Calculated properties

Task: estimate the r2SCAN with HSE06 band edges result for a La_Ba center in PdBaTeO6 in P312 (remark: further charges may be stable).
Answer: emission width at 300 K (hole capture at charge 0) 0.56 eV

Task: estimate the BEEF-vdW result for CrMo2W in F-43m (-2.25% biaxial strain in (001), no Poisson relaxation).
Answer: lowest optical phonon at the zone centre (negative if imaginary) 187.8 cm⁻¹

Task: estimate the evGW0@r2SCAN result for In2MgSe2Te2 in C2 (-3.6% biaxial strain in (001), no Poisson relaxation).
Answer: calculated band gap 2.20 eV

Q: What does HSE06 + SOC give for conduction electrons in TaScO4 in P21/c?
A: The highest power factor over relaxation time (300 K) is 8.8 ×10¹⁰ W/(m K² s), the highest power factor over relaxation time (600 K) is 21 ×10¹⁰ W/(m K² s) and the highest power factor over relaxation time (900 K) is 32 ×10¹⁰ W/(m K² s).

Q: What does HSE06 + SOC give for GaAs0.5Sb0.5/In0.25Al0.75As on In0.25Ga0.75As(001)?
A: The electron barrier from the first layer into the second is 0.183 eV, the hole barrier from the first layer into the second is 0.925 eV, the calculated first layer's gap is 0.824 eV and the calculated second layer's gap is 1.93 eV.

Task: estimate the r2SCAN with HSE06 band edges result for YPd3 deposited on 3C-SiC (100) (remark: this method failed its lab check).
Answer: electron barrier 0.81 eV and hole barrier 1.41 eV

Q: What does rev-vdW-DF2 give for PdSiS3 in Pmma?
A: The formation energy is -0.51 eV/atom.

Task: estimate the SOGGA11 result for Ni3Ti2 in C2/m.
Answer: volume 13.7 Å³/atom

Task: estimate the DFT-r2SCAN result for Ga2CuLa8 in C2/m.
Answer: mean Bader basin volume (La) 29.9 Å³, mean Bader basin volume (Cu) 28.4 Å³ and mean Bader basin volume (Ga) 32.9 Å³

Task: estimate the DFT-r2SCAN result for Zr2TiZn6 in P6/mmm.
Answer: nearest neighbours (Zn–Zn) 2.44 Å, nearest neighbours (Ti–Zn) 2.89 Å and nearest neighbours (Zr–Zn) 2.93 Å

Task: estimate the r2SCAN+rVV10 result for NdPrTe2 in P63mc.
Answer: width of the hyperbolic range of photon energy 0.00 eV, chroma C* 33, lightness L* 65, redness a* 17, yellowness b* 29 and least plasma energy over polarisations 1.91 eV

Task: estimate the DFT-r2SCAN result for Ca3Si2N2 in P21/m.
Answer: interband ε2 (3 eV) 5.9 and interband ε2 (5 eV) 6.1

Q: What does DFT-r2SCAN give for CrPt3O8 in P63mc?
A: The field gradient Vzz (Cr) is 4.56 ×10²¹ V/m², the field gradient's asymmetry (Cr) is 0.00, the quadrupole coupling size (Cr) is 16.5 MHz and the highest NQR line (Cr) is 8.27 MHz.

Q: What does DFT-r2SCAN give for MnFeZnN in R3m?
A: The states at the Fermi level is 0.50 per eV per atom.

Q: What does DFT-r2SCAN give for amorphous Ti53Si32Cu15 (remark: a learned potential made the glass; this method failed its lab check)?
A: The total thermal conductivity (600 K) is 7.90 W/(m K).

Task: estimate the SG4 result for CuNb5 in Cmmm.
Answer: volume 16.6 Å³/atom

Task: estimate the DFT-r2SCAN result for TcTi2O6 in Pnnm.
Answer: formation energy -2.76 eV/atom

Task: estimate the DFT-r2SCAN result for 1:2 ordered perovskite Nb2MgBa3O9.
Answer: energy above hull 0.0 meV/atom, cohesive energy 6.30 eV/atom and density 6.18 g/cm³
In experiments on Nb2MgBa3O9 (P-3m1), the density is 6.211 g/cm³ (perovskite, theoretical density from lattice constants).

Task: estimate the DFT-PBEsol result for SnAuAg4 in C2 (under uniaxial strain of -1.2% in the [001] direction) (remark: without LO-TO splitting).
Answer: highest zone-center phonon frequency 167 cm-1

Task: estimate the DFT-r2SCAN result for Sn8FeCa4 in Pmm2.
Answer: electrons per atom (filled shells, Fe 3d) 6.8, band centre from the Fermi level (filled shells, Fe 3d) -2.68 eV, electrons per atom (filled shells, Sn 5s) 1.6, band centre from the Fermi level (filled shells, Sn 5s) -7.07 eV, electrons per atom (filled shells, Sn 5p) 3.0 and band centre from the Fermi level (filled shells, Sn 5p) -2.37 eV

Q: What does DFT-r2SCAN give for SnVTiC in P-3m1?
A: The interband ε2 (3 eV) is 14 and the interband ε2 (5 eV) is 13.

Q: What does BEEF-vdW give for Cr3CN in Cmcm?
A: The formation energy is -0.22 eV/atom.

Task: estimate the DFT-r2SCAN result for LiVMoO6 in Cm.
Answer: field gradient Vzz (Li) -0.172 ×10²¹ V/m², field gradient's asymmetry (Li) 0.80, quadrupole coupling size (Li) 0.166 MHz, highest NQR line (Li) 0.091 MHz, field gradient Vzz (V) -4.78 ×10²¹ V/m² and field gradient's asymmetry (V) 0.65

Task: estimate the DFT-r2SCAN result for Pt4Sc3Ca in P4/mmm.
Answer: interband ε2 (0.5 eV) 38, interband ε2 (0.75 eV) 31, interband ε2 (1 eV) 27, interband ε2 (1.25 eV) 20, interband ε2 (1.5 eV) 12 and interband ε2 (2 eV) 8.7

Q: What does r2SCAN, of the electrons alone, at long wavelengths give for Sc3O4Cl in Cmcm?
A: The birefringence is 0.045 and the refractive index is 2.023.

Q: What does optB88-vdW give for ordered Hf0.5Zr1.5SnN in P3m1 (remark: doubtful)?
A: The density of states within about 0.4 eV of the Fermi level is 0.489 states/eV per atom.

Q: What does DFT-r2SCAN give for RhAsO4 in I41md?
A: The electrons per atom (filled shells, O 2p) is 4.8 and the band centre from the valence band top (filled shells, O 2p) is -5.14 eV.

Task: estimate the DFT-r2SCAN result for InCu4La in F-43m ((001)-plane biaxial strain: +2%).
Answer: lowest optical phonon at the zone centre (negative if imaginary) 94.96 cm⁻¹

Q: What does r2SCAN+U give for MgMnO2 in R-3m?
A: The mean Bader basin volume (Mg) is 4.6 Å³, the mean Bader basin volume (Mn) is 9.4 Å³ and the mean Bader basin volume (O) is 13.3 Å³.

Q: What does DFT-r2SCAN give for PtSrAs in P63/mmc?
A: The plasma energy is 4.8 eV, the root mean square Fermi speed is 0.57 ×10⁶ m/s, the coupling weighted logarithmic mean phonon energy is 9.6 meV, the coupling weighted root mean square phonon energy is 11 meV, the lambda times mean square phonon energy is 100 meV² and the phonon energy below which half of lambda lies is 8.9 meV.

Q: What does r2SCAN+U give for CeAsO3 in P21/m?
A: The other spins edge below the valence band top is 1.15 eV and the other spins edge above the conduction band bottom is 0.23 eV.

Q: What does DFT-r2SCAN give for ordered CdBr1.5Cl1.5 in C2 (at p = 1 GPa)?
A: The lowest optical phonon at the zone centre (negative if imaginary) is 35.81 cm⁻¹, the mean electronic relative permittivity is 3.635 and the long-wavelength refractive index (mean over directions) is 1.907.